Simulation summary

NiSbF5 in P-1, No. 2 by r2SCAN+U -> electron density of states mass 5.3 m_e, effective density of conduction states at 300 K 3.1e+20 per cm³, distance to the next conduction band of its spin 0.25 eV, hole mass 4.3 m_e, hole density of states mass 7.9 m_e, effective density of valence states at 300 K 5.6e+20 per cm³
K2AgP in Cmcm, No. 63 by r2SCAN+rVV10 -> electron density of states mass 0.50 m_e, effective density of conduction states at 300 K 8.8e+18 per cm³, distance to the next conduction band 0.40 eV, hole mass 3.1 m_e, hole density of states mass 3.1 m_e, effective density of valence states at 300 K 1.4e+20 per cm³
CsRb2CrH6 in Fm-3m, No. 225 by r2SCAN -> electron density of states mass 1.4 m_e, effective density of conduction states at 300 K 4.3e+19 per cm³, distance to the next conduction band of its spin 0.70 eV, distance to the next valence band of its spin 0.00 eV
Y3GaSe6 in Cmc21 by r2SCAN+rVV10 -> electron density of states mass 1.5 m_e, effective density of conduction states at 300 K 4.5e+19 per cm³, distance to the next conduction band 0.02 eV, hole mass 0.62 m_e, hole density of states mass 1.9 m_e, effective density of valence states at 300 K 6.7e+19 per cm³
BaPd(NO2)4·H2O in P21/c by r2SCAN -> electron density of states mass 8.8 m_e, effective density of conduction states at 300 K 6.6e+20 per cm³, distance to the next conduction band 0.00 eV, hole mass 11 m_e, hole density of states mass 11 m_e, effective density of valence states at 300 K 9.8e+20 per cm³
C12H14Br2SiZr in C2/c by r2SCAN+rVV10 -> electron density of states mass 7.9 m_e, effective density of conduction states at 300 K 5.6e+20 per cm³, distance to the next conduction band 0.00 eV, hole mass 4.3 m_e, hole density of states mass 6.0 m_e, effective density of valence states at 300 K 3.7e+20 per cm³
Ca2TiReO6 in P2_1/m, No. 11 by r2SCAN+U -> electron density of states mass 4.4 m_e, effective density of conduction states at 300 K 2.3e+20 per cm³, distance to the next conduction band of its spin 0.00 eV, hole mass 3.0 m_e, hole density of states mass 8.6 m_e, effective density of valence states at 300 K 6.4e+20 per cm³
Na3ScNp2S6 in C2/m, No. 12 by r2SCAN -> electron density of states mass 0.68 m_e, effective density of conduction states at 300 K 1.4e+19 per cm³, distance to the next conduction band of its spin 0.40 eV, distance to the conduction bottom of the other spin 0.34 eV, hole mass 1.2 m_e, hole density of states mass 1.7 m_e
C18H20MnN4O8 in P-1, No. 2 by r2SCAN+rVV10 -> electron density of states mass 4.9 m_e, effective density of conduction states at 300 K 2.8e+20 per cm³, distance to the next conduction band of its spin 0.26 eV, distance to the conduction bottom of the other spin 0.01 eV, hole density of states mass 11 m_e, effective density of valence states at 300 K 8.6e+20 per cm³
K2CoBr4 in P2_1/m, No. 11 by r2SCAN+U+rVV10 -> electron density of states mass 14 m_e, effective density of conduction states at 300 K 1.3e+21 per cm³, distance to the next conduction band of its spin 0.00 eV, hole mass 7.2 m_e, hole density of states mass 5.9 m_e, effective density of valence states at 300 K 3.6e+20 per cm³
C9H12BNO4 in P2_1, No. 4 by r2SCAN+rVV10 -> electron density of states mass 6.0 m_e, effective density of conduction states at 300 K 3.7e+20 per cm³, distance to the next conduction band 0.13 eV, hole mass 3.2 m_e, hole density of states mass 3.4 m_e, effective density of valence states at 300 K 1.6e+20 per cm³
Ga4Sb3As in I-42m by r2SCAN+rVV10 -> electron density of states mass 0.067 m_e, effective density of conduction states at 300 K 4.3e+17 per cm³, distance to the next conduction band 0.47 eV, hole mass 0.31 m_e, hole density of states mass 0.99 m_e, effective density of valence states at 300 K 2.5e+19 per cm³
Na2BeSiSe4 in I-4 by r2SCAN -> electron density of states mass 0.49 m_e, effective density of conduction states at 300 K 8.5e+18 per cm³, distance to the next conduction band 0.28 eV, hole mass 0.68 m_e, hole density of states mass 0.69 m_e, effective density of valence states at 300 K 1.4e+19 per cm³
Ca2NiRhO6 in P2_1/c, No. 14 by r2SCAN+U -> electron density of states mass 5.1 m_e, effective density of conduction states at 300 K 2.9e+20 per cm³, distance to the next conduction band of its spin 0.00 eV, hole mass 10 m_e, hole density of states mass 9.3 m_e, effective density of valence states at 300 K 7.2e+20 per cm³
K2ZrSe3 in Cmcm, No. 63 by r2SCAN+rVV10 -> electron density of states mass 1.2 m_e, effective density of conduction states at 300 K 3.3e+19 per cm³, distance to the next conduction band 0.97 eV, hole mass 0.69 m_e, hole density of states mass 1.3 m_e, effective density of valence states at 300 K 3.6e+19 per cm³
GaPaCl5 in C2/c, No. 15 by r2SCAN+rVV10 -> electron density of states mass 21 m_e, effective density of conduction states at 300 K 2.5e+21 per cm³, distance to the next conduction band of its spin 0.12 eV, hole density of states mass 29 m_e, effective density of valence states at 300 K 4e+21 per cm³, distance to the next valence band of its spin 1.95 eV